DFT results

| formula | space group | system | method | remark | surface electron affinity [eV] |
|---|---|---|---|---|---|
| trigonal ZrSn2S6 | P-31m | 2D sheet, 2 layers | rVV10 | doubtful: the cells may differ in a second way, such as a distortion that only some of them made, so their differences needn't come from the stated change | 6.01 |
| Sr4PtZr3O12 | P-1 | (010) surface, ending in O over O and SrO, from the bulk band edges | r2SCAN | - | 3.58 |
| cubic strontium manganite | - | (1 1 0) facet, terminated by a half layer of O over SrMnO, from the bulk band edges | r2SCAN+U | - | 5.69 |
| orthorhombic hafnium triselenide | Cmcm | (1 1 0) facet, terminated by Se over Hf, from the bulk band edges | HSE06 | - | 4.52 |
| KV(SO4)2 | C2/m | (100) surface, ending in O over O, from the bulk band edges | r2SCAN+U | - | 5.76 |
| KCuTe | P63/mmc | (11-20) surface, 11.0 Å film | r2SCAN | - | 2.33 |
| M'-YTaO4 | P2/c | (010) surface, ending in 2 O over Y, from the bulk band edges | HSE06 | - | 2.96 |
| tetragonal ordered Mg0.5Cd0.5S | P-4m2 | (0 0 1) facet, terminated by a half layer of Cd over S, from the bulk band edges | r2SCAN | - | 3.56 |